Simulation summary

formula & symmetry & method & remark & result \\
\hline
BaMnH9 & No. 194 & r2SCAN & - & unit cell volume 204.4 Å³; number of formula units Z 2 \\
MgGa2S2Te2 & No. 5 & LDA & - & unit cell volume (14 atoms) 361.5 Å³ \\
TaCrP & P4/nmm & r2SCAN & - & unit cell volume (Z = 2) 80.88 Å³ \\
AgLiS & F-43m & PBE & - & unit cell volume 217.7 Å³; number of atoms in the cell 12 \\
Fr3Co2F7 & No. 139 & r2SCAN+U & - & unit cell volume (24 atoms) 437.0 Å³; volume per atom 18.21 Å³ \\
Re7Ir & No. 194 & r2SCAN & - & unit cell volume (Z = 2) 233.4 Å³ \\
B3P3N8 & No. 81 & HSE06 & - & unit cell volume (14 atoms) 110.6 Å³ \\
La5PtZn4 & No. 123 & PBEsol & - & unit cell volume (10 atoms) 248.4 Å³ \\
Zn3S2Se & No. 31 & PET-OMAD-S (machine-learned potential) & - & unit cell volume 242.5 Å³; number of atoms in the cell 12 \\
MgCdTe2 & No. 122 & PET-OMAD-S (machine-learned potential) & - & unit cell volume 540.3 Å³; number of formula units Z 4 \\
Li4(BH4)Cl3 & Cc & r2SCAN & - & unit cell volume (Z = 4) 683.5 Å³ \\
GaAl2Ge3 & No. 10 & r2SCAN & - & unit cell volume 105.8 Å³; number of atoms in the cell 6 \\
TaCo3 & No. 69 & HSE06 & doubtful & unit cell volume 204.9 Å³; number of atoms in the cell 16; volume per atom 12.81 Å³ \\
Ta2Ru3Sn2 & No. 160 & r2SCAN & - & unit cell volume (hexagonal axes) 366.0 Å³; number of formula units Z 3; volume per atom 17.43 Å³ \\
InGa3SbAs3 & No. 6 & HSE06 & - & unit cell volume 205.7 Å³; number of atoms in the cell 8 \\
Mg2NiCu & Fm-3m & HSE12s & - & unit cell volume 236.2 Å³; number of atoms in the cell 16 \\
BaPbBiSbO6 & No. 146 & r2SCAN & - & unit cell volume (hexagonal axes) 476.1 Å³; number of atoms in the cell 30; volume per atom 15.87 Å³ \\
BaTiN2 & No. 129 & optPBE-vdW & - & unit cell volume (Z = 2) 129.7 Å³ \\
W5MoN6 & P-62m & PET-OMat-S (machine-learned potential) & - & unit cell volume 123.9 Å³; number of formula units Z 1 \\
Li3Al2 & No. 166 & r2SCANh & - & unit cell volume (hexagonal axes) 242.4 Å³; number of formula units Z 3 \\
La2ZnO4 & No. 62 & r2SCAN+D4 & - & unit cell volume (28 atoms) 478.0 Å³ \\
Li2CrOBr5 & No. 8 & PBEsol & - & unit cell volume (Z = 2) 469.2 Å³; volume per atom 26.06 Å³ \\
Cr (elemental chromium) & No. 225 & CHGNet 0.3.0 (machine-learned potential) & - & unit cell volume 47.99 Å³; number of atoms in the cell 4; volume per atom 12.00 Å³ \\
InGaAs2 & No. 25 & PET-MAD-S 1.6 (machine-learned potential) & - & unit cell volume 83.89 Å³; number of formula units Z 1 \\
FeCdSn5 & No. 40 & PBEsol & - & unit cell volume (28 atoms) 652.1 Å³ \\
CuPt-ordered InGaP2 & R3m & PET-OMat-S (machine-learned potential) & - & unit cell volume (hexagonal axes) 283.7 Å³; number of formula units Z 3 \\
GdFeF6 & No. 225 & PBE & - & unit cell volume 587.8 Å³; number of formula units Z 4 \\
K3AgO2 & No. 72 & r2SCAN & - & unit cell volume (24 atoms) 488.4 Å³ \\
MgLa2N2 & No. 69 & WC & - & unit cell volume (Z = 4) 383.2 Å³; volume per atom 19.16 Å³ \\
VCoNiSi3 & R3m & HSE06 & - & unit cell volume (hexagonal axes) 230.5 Å³; number of atoms in the cell 18 \\
Sb4SeTe5 & P2/m & PBE+D3(BJ) & - & unit cell volume (10 atoms) 306.4 Å³ \\
SrPt2GaAl & No. 119 & LAK & - & unit cell volume 206.0 Å³; number of atoms in the cell 10 \\